DFT results

Within r2SCAN, the Mg_In–N_O center in bixbyite In2O3 (Ia-3) (remark: at or just beyond a band edge in HSE06) is found to have a transition level above valence band (-1/-2) of 1.96 eV.

Within r2SCAN, V3S5 (P-1) is found to have a plasma frequency of 0.74 eV, a rms Fermi velocity of 1.03 ×10⁵ m/s, a resistivity times mean free path of 103 ×10⁻¹⁶ Ω m², a lowest plasma frequency of 0.62 eV, a highest plasma frequency of 0.86 eV and a resistivity times mean free path along best axis of 80.0 ×10⁻¹⁶ Ω m².

a bilayer with PbI2 on top of SiH was studied in r2SCAN+rVV10 with HSE06 band edges, where its electron barrier from the lower sheet into the upper equals -1.59 eV.

A V_O center in PtP2O6 (Pmna) (Wyckoff 8i, at 0.11 0.26 0.83 in direct coordinates) was studied in r2SCAN with HSE06 band edges (remark: further charges may be stable), where its zero phonon line (hole capture at charge -1) equals 3.15 eV, its relaxation energy (hole capture at charge -1) equals 1.36 eV, its mean phonon energy (hole capture at charge -1) equals 67 meV, its lower bound on the Huang Rhys factor (hole capture at charge -1) equals 20.4, its classical barrier to nonradiative capture (hole capture at charge -1) equals 0.59 eV and its emission peak if radiative (hole capture at charge -1) equals 1.79 eV.

Within r2SCAN+U, Ag2CuMnO4 (P2/m) is found to have a rms displacement at 298 K (Ag, a) of 0.118 Å, a rms displacement at 298 K (Ag, b) of 0.095 Å, a rms displacement at 298 K (Ag, c) of 0.077 Å, a rms displacement at 298 K (Cu, a) of 0.076 Å, a rms displacement at 298 K (Cu, b) of 0.069 Å and a rms displacement at 298 K (Cu, c) of 0.088 Å.

epsilon-FeSi (without spin polarization) was studied in r2SCAN, where its density equals 6.54 g/cm³ and its cohesive energy equals 4.94 eV/atom. In the lab, FeSi (P213) shows a density of 6.162 g/cm³ (X-ray).

C24H26Cl2CoN4O16 (P-1) was studied in r2SCAN+rVV10 shifted to the HSE06 gap, where its onset of direct absorption at 1 per μm equals 2.85 eV, its calculated onset above band gap equals 0.03 eV, its onset of direct absorption at 10 per μm equals 3.74 eV, its direct absorption at 589 nm equals 0.00 per μm and its efficiency of an ideal solar cell 0.5 μm thick by direct absorption equals 5.8 %.

K-jarosite (KFe3(SO4)2(OH)6) was studied in r2SCAN+U, where its net moment equals 0.19 μB per atom.

Within HSE06, V3O5 (P-1) is found to have a calculated band gap of 1.76 eV. Experiment gives V3O5 (monoclinic, low-temperature, P2/c) an optical gap of 0.62 eV (below the 430 K transition, optical data).

Ba4AuGa (C2/c) was studied in r2SCAN, where its field gradient Vzz (Ga) equals 4.10 ×10²¹ V/m², its field gradient's asymmetry (Ga) equals 0.95, its quadrupole coupling size (Ga) equals 17.0 MHz and its highest NQR line (Ga) equals 9.68 MHz.

Sr4TeS3 (R-3m) was studied in r2SCAN+rVV10, where its shear modulus equals 32.2 GPa, its Young's modulus equals 79.1 GPa, its Poisson ratio equals 0.23, its density equals 4.05 g/cm³, its hydrostatic bulk modulus equals 48.9 GPa and its universal anisotropy index equals 0.59.

Within r2SCAN+rVV10 with HSE06 band edges, the Sb2TeSe2(0001)/Ca2ZnN2(001) interface is found to have a conduction offset (film less substrate) of -1.56 eV.

Na2MgCrH6 (P4/mmm) was studied in r2SCAN, where its states at the Fermi level per eV per atom of its element (Cr 3d) equals 0.39 and its states at the Fermi level per eV per atom of its element (H 1s) equals 0.022.

C4H6CdN8S2 (P2_1/c) was studied in r2SCAN+rVV10, where its bulk over shear modulus equals 2.02, its longitudinal sound speed equals 4.07 km/s, its transverse sound speed equals 2.22 km/s, its mean sound speed equals 2.48 km/s, its Debye temperature equals 332 K and its minimum lattice thermal conductivity equals 0.96 W/(m K).

Within r2SCAN, RbNbO3 (R3m) is found to have a density of 5.48 g/cm³, an energy above competing phases of 28 meV/atom and a cohesive energy of 5.84 eV/atom.

Within r2SCAN, CaScO(BO3) (Pnma) (at T = 300 K) is found to have a lattice thermal conductivity (a) of 2.5 W/(m K), a lattice thermal conductivity (b) of 4.2 W/(m K) and a lattice thermal conductivity (c) of 2.8 W/(m K).

Within r2SCAN+rVV10, RbTlSe (P3m1) is found to have a calculated band gap of 1.69 eV.

Ni14PdCu (Amm2) was studied in r2SCAN, where its net moment equals 0.64 μB per atom.

Hf2TiInC (P4/mmm) was studied in r2SCAN, where its electrons per atom (filled shells, In 5p) equals 2.6, its band centre from the Fermi level (filled shells, In 5p) equals -2.82 eV, its electrons per atom (filled shells, C 2p) equals 3.4 and its band centre from the Fermi level (filled shells, C 2p) equals -3.93 eV.

N-type conduction in Bi(SO4)F (C2/m) was studied in r2SCAN+SOC, where its Seebeck coefficient at 600 K (doping 1e+18 per cm³) equals -669 μV/K, its Seebeck coefficient at 600 K (doping 1e+19 per cm³) equals -471 μV/K, its Seebeck coefficient at 600 K (doping 1e+20 per cm³) equals -277 μV/K and its Seebeck coefficient at 600 K (doping 1e+21 per cm³) equals -111 μV/K.

Within r2SCAN, Cu3Ag (C2/m) is found to have a resistivity times mean free path along worst axis of 9.73 ×10⁻¹⁶ Ω m².

Within r2SCAN, Pd2PtAs (Cmcm) is found to have a permittivity at 633 nm (ε1) of -3.5 and a permittivity at 633 nm (ε2) of 19.

PtSCl2 (P-1) was studied in rev-vdW-DF2, where its volume equals 22.5 Å³ per atom.

Within r2SCAN with HSE06 band edges, Si on Ga's site in In7GaO12 (C2/c) (in the growth that favours it most) is found to have a formation energy with Fermi level in mid gap of -0.41 eV.

Within r2SCAN, Ta4AlGa (I422) is found to have an energy of formation of -0.26 eV per atom.

CuFeIO6 (Pc) was studied in r2SCAN shifted to the HSE06 gap, where its onset of direct absorption at 1 per μm equals 2.77 eV, its calculated onset above band gap equals 0.02 eV, its onset of direct absorption at 10 per μm equals 2.82 eV, its direct absorption at 589 nm equals 0.00 per μm and its efficiency of an ideal solar cell 0.5 μm thick by direct absorption equals 7.5 %.

CoAuZn5 (P4/mmm) was studied in r2SCAN, where its energy of formation equals -0.05 eV per atom.

LaAuTe2 (Pm) was studied in r2SCAN+rVV10 shifted to the HSE06 gap, where its refractive index at long wavelengths equals 3.52, its electronic permittivity equals 12.4, its refractive index at 589 nm equals 4.23, its birefringence at long wavelengths equals 0.625, its birefringence at 589 nm equals 0.903 and its onset of direct absorption at 1 per μm equals 0.91 eV.

a film of hexagonal La(0001) on SrZn2As2(10-11), lattice match 3 was studied in r2SCAN+rVV10 (remark: this method failed a lab check: work of separation), where its work of separation equals 1.24 J/m².

Within r2SCAN, Sc5Sn3 deposited on SiGe(001) is found to have an interface energy of -0.13 J/m².

BaSrZn2Bi4 (I4mm) was studied in r2SCAN+rVV10, where its mean interband ε2 from 800 to 2500 nm equals 7.8.

Within r2SCAN, Rh2PdGe2 (P4/mbm) is found to have a unscreened plasma energy of free electrons of 4.35 eV, a least unscreened plasma energy over polarisations of 3.94 eV, a lowest plasmon of 21.13 eV, a plasmonic quality −ε1/ε2 at 633 nm of 0.18, a sunlight absorbed by an opaque piece of 45 % and a daylight through a 10 nm film of 37 %.